Calculated properties

Task: estimate the r2SCAN result for the lanthanum silver fluoride LaAg₅F₈ (I4̄m2).
Answer: hull distance 41 meV atom⁻¹, cohesive energy E_c 3.88 eV per atom and ρ_calc 6.45 g/cm³

Q: What does r²SCAN + spin-orbit coupling give for ZrTi4Se8 (R-3m)?
A: The spin part of the magnetisation is 0.05 T.

Q: What does r2SCAN give for MnSiTe₃ (C2/m)?
A: The formation enthalpy is -0.30 eV per atom.

Task: estimate the SCAN+rVV10 result for a film, in (0001) orientation, of intermetallic Pt₃Zn₂ (approx. thickness: 11 Å, orientation: {111} (parent cubic basis)).
Answer: density of states within about 0.2 eV of the Fermi energy 0.457 states/eV per atom

Q: What does r²SCAN+rVV10 give for the lithium thallium indium iodide LiTlInI₃ (P2₁/m)?
A: The minimum Li–I interatomic distance is 2.74 angstrom, the minimum In–I interatomic distance is 3.20 angstrom and the minimum Tl–I interatomic distance is 3.42 angstrom.

Q: What does r²SCAN+rVV10 give for Re6Se7I4 (R3c)?
A: The minimum Re–Se interatomic distance is 2.49 angstrom and the minimum Re–I interatomic distance is 2.78 angstrom.

Q: What does HSE06 give for F on S's site in In2S3 (I41/amd) (site 16h at 0 0.01 0.08) (remark: further charges may be stable)?
A: The ε(+1/0) − E_v is 1.85 eV and the E_c − ε(+1/0) is 0.02 eV.

Task: estimate the r2SCAN result for the lanthanum technetium silicide LaTcSi (P4/nmm).
Answer: average La Bader charge 1.26 e, average Tc Bader charge -0.67 e and average Si Bader charge -0.58 e